Boltzmann equation in r2SCAN run on orthorhombic MgZr2O5 (Cmcm) finished: coherence fraction κC/(κP + κC) at 600 K from r2SCAN BTE calculations = 14.83 %, ratio of maximum to minimum directional lattice thermal conductivity at 600 K from the Boltzmann transport equation with the r2SCAN functional = 1.27, worst-direction phonon thermal conductivity kph at 600 K (Boltzmann transport, r2SCAN) = 4.01 W m⁻¹ K⁻¹, r2SCAN BTE mode-averaged phonon linewidth normalized by frequency at 600 K = 6.23 %, r2SCAN direction-averaged lattice thermal conductivity κL at 600 K = 4.64 W m⁻¹ K⁻¹